tetragonal NiCo₂Fe (P4/mmm) by DFT-LDA → total spin moment per formula unit 6.31 μB
orthorhombic Ni₄Pt₂FeMn (Pmm2) by BEEF-vdW (remark: another spin order may be lower) → total spin moment per formula unit 9.85 μB
scrutinyite (PbO₂) by r2SCAN meta-GGA → total spin moment per formula unit 0.00 μB
trigonal C₈H (P-3m1) by r2SCAN+rVV10 → total spin moment per formula unit 0.00 μB
trigonal Pd₅Te₄ (P321) by r2SCAN+rVV10 → total spin moment per formula unit 0.00 μB
rhombohedral Pb₂RuBaO₆ (R-3) by AM05+SOC (remark: another spin order may be lower) → total spin moment per formula unit 1.50 μB
orthorhombic SiNCl (Pca2₁) by r2SCAN+D4 → total spin moment per formula unit 0.00 μB
hexagonal MnTaSi (P-62m) by DFT (PBE) → total spin moment per formula unit 0.29 μB
Cr2(SO4)3 (R-3) by r2SCAN+U → total spin moment per formula unit 0.00 μB
hexagonal Hf₃GaN₂ (P6₃/mmc) by r2SCANh → total spin moment per formula unit 0.00 μB
tetragonal CrCuO₄ (I-4) by r2SCAN+U (remark: the magnetic order is undecided) → total spin moment per formula unit 1.00 μB
trigonal Nb₄TaCrN₆ (P3m1) by DFT (PBE) (remark: another spin order may be lower) → total spin moment per formula unit 0.64 μB
tetragonal Au₂Sc (I4/mmm) by r2SCAN+rVV10 → total spin moment per formula unit 0.00 μB
Ba3Sr2(O2)4F2 (C2/m) by r2SCAN meta-GGA → total spin moment per formula unit 0.00 μB
monoclinic NbCrSr₂O₆ (C2/m) by r2SCAN meta-GGA (remark: not the ground state) → total spin moment per formula unit 3.0 μB
tetragonal Au₂CsAs (P4/nmm) by r2SCAN+rVV10 → total spin moment per formula unit 0.00 μB